Simulation summary

Ga2BiAsO8 (Cmmm), on the lattice of Ga2BiSbO8 by r2SCAN meta-GGA (remark: doubtful: differences from other cells or methods may come from unequal k-meshes, smearings or other settings) => lowest optical phonon at the zone centre (negative if imaginary) 107.0 cm⁻¹
monoclinic Au4SnSb (C2/m) by PET-OMAD-S (machine-learned potential) => lowest optical phonon at the zone centre (negative if imaginary) 27.64 cm⁻¹
Zn4CdS5 (I-4m2) by DFT (PBEsol) => lowest optical phonon at the zone centre (negative if imaginary) 51.15 cm⁻¹, mean electronic relative permittivity 6.184, mean lattice thermal conductivity at 300 K 14.06 W/(m K), lattice thermal conductivity across the c axis at 300 K 15.72 W/(m K), mean lattice thermal conductivity at 300 K with a single isotope of each element 15.01 W/(m K), long-wavelength refractive index (mean over directions) 2.487; vs experiment: Cd0.2Zn0.8S (alloy): electronic permittivity = 5.1 (infrared reflection)
monoclinic PbSnSSe (Cm) by PET-OMat-S (machine-learned potential) => lowest optical phonon at the zone centre (negative if imaginary) 34.07 cm⁻¹
monoclinic CsRbH4N2 (Pm) by DFT (PBEsol) => lowest optical phonon at the zone centre (negative if imaginary) 41.53 cm⁻¹, mean electronic relative permittivity 2.955, long-wavelength refractive index (mean over directions) 1.719
ZrSi2CGe2 (Imm2) by r2SCAN meta-GGA => lowest optical phonon at the zone centre (negative if imaginary) 54.90 cm⁻¹
Mg3ZnGe2O8 (P-3m1) by DFT (PBEsol) => lowest optical phonon at the zone centre (negative if imaginary) 111.2 cm⁻¹, mean electronic relative permittivity 3.493, mean lattice thermal conductivity at 300 K 3.573 W/(m K), lattice thermal conductivity across the c axis at 300 K 2.785 W/(m K), lattice thermal conductivity along the c axis at 300 K 5.148 W/(m K), mean lattice thermal conductivity at 300 K with a single isotope of each element 3.639 W/(m K)
fluorite-type PtGa2, uniaxial [001] strain of +2%, laterally clamped by HSE06 hybrid DFT => lowest optical phonon at the zone centre (negative if imaginary) 153.9 cm⁻¹
trigonal HgZn5Se2Te4 (P3m1) by DFT (PBEsol) => lowest optical phonon at the zone centre (negative if imaginary) 21.22 cm⁻¹, mean lattice thermal conductivity at 300 K 3.326 W/(m K), lattice thermal conductivity across the c axis at 300 K 4.072 W/(m K), mean lattice thermal conductivity at 300 K with a single isotope of each element 3.401 W/(m K)
Nb2Pt (P4/nmm) by r2SCAN meta-GGA => lowest optical phonon at the zone centre (negative if imaginary) 71.65 cm⁻¹
CrB-type scandium monosilicide, -1% uniaxial strain parallel to [010] by CHGNet 0.3.0 (machine-learned potential) => lowest optical phonon at the zone centre (negative if imaginary) 66.82 cm⁻¹
tetragonal Al4PAs3 (P-4m2) by PET-OMat-S (machine-learned potential) => lowest optical phonon at the zone centre (negative if imaginary) 82.49 cm⁻¹, mean lattice thermal conductivity at 300 K 45.88 W/(m K), lattice thermal conductivity across the c axis at 300 K 50.18 W/(m K), lattice thermal conductivity along the c axis at 300 K 37.28 W/(m K), mean lattice thermal conductivity at 300 K with a single isotope of each element 45.88 W/(m K)
tetragonal SrGaN (P4/nmm), -2% uniaxial strain parallel to [100] by MACE-MPA-0 (machine-learned potential) => lowest optical phonon at the zone centre (negative if imaginary) 62.56 cm⁻¹
rhombohedral Pb3SnS4 (R-3m), biaxially strained by -1.2% in the (0001) plane by DFT-LDA => lowest optical phonon at the zone centre (negative if imaginary) 39.81 cm⁻¹
tetragonal VRuNi2 (P4/mmm) by r2SCAN meta-GGA => lowest optical phonon at the zone centre (negative if imaginary) 149.8 cm⁻¹
YAsV2O8 (I-4m2) by r2SCAN meta-GGA => lowest optical phonon at the zone centre (negative if imaginary) -245.4 cm⁻¹, mean electronic relative permittivity 5.494, long-wavelength refractive index (mean over directions) 2.344, birefringence (extraordinary less ordinary index) 0.302